Calculated properties

Zr₄Pt₂In₅ (space group P2/m, monoclinic) by r2SCAN → volume 21 Å3/atom
Li₂GeSiSe₄ (space group Pmn2₁, orthorhombic) by r2SCAN shifted to the HSE06 gap → refractive index n along [100] at λ = 589 nm 4.15, refractive index along the b axis at 589 nm 2.55, c-axis refractive index at 589 nm 2.74
TiCuAuGa (space group F4̄3m, cubic) by r2SCAN → Drude plasma energy ħΩ_p 4.29 eV, v_F,rms 4.74 ×10⁵ m/s, resistivity–mean free path product (ρλ) 13.8 ×10⁻¹⁶ Ω m²
Tl₂ZrBr₂Cl₄ (space group C2/m, monoclinic) by r2SCAN + SOC → valence-band spin splitting 0.00 meV, valence-band linear Rashba/Dresselhaus spin-splitting coefficient 0.00 eV Å, conduction-band spin splitting Δ_c 0.00 meV, spin-splitting coefficient α_CB 0.00 eV Å
BaMg₂Bi₂(101̄1)/RuGa₂(111) junction by r2SCAN+rVV10 → ideal work of separation 1.26 J/m2, d_min (film–substrate) 2.68 Å, interface dipole potential step ΔV -1.26 eV
CsMgMoF₆ (space group Imma, orthorhombic) by r2SCAN+U → volume 16 Å3/atom
SrTiO₃(110)/Cu₂SnS₃(010) junction by r2SCAN+rVV10 → ideal work of separation 1.16 J/m2, d_min (film–substrate) 2.14 Å, interface dipole potential step ΔV -0.82 eV
CaCu2Ge2 (space group I4/mmm) by r2SCAN + SOC (remark: The undoped crystal's own electrons and holes change the coefficient by 10 μV/K or more up to 10²¹ per cm³ at 300 K, up to 10²¹ at 600 K and up to 10²¹ at 900 K, and the second set's often at heavier doping and lower temperature too. Those values hang on the overlap, and on giving electrons and holes the same relaxation time. r2SCAN can close a real gap) → relaxation-time-normalized electrical conductivity of the undoped crystal at 300 K 730 ×10¹⁸ per Ω m s, relaxation-time-normalized electrical conductivity of the undoped crystal at 600 K 730 ×10¹⁸ per Ω m s, relaxation-time-normalized electrical conductivity of the undoped crystal at 900 K 720 ×10¹⁸ per Ω m s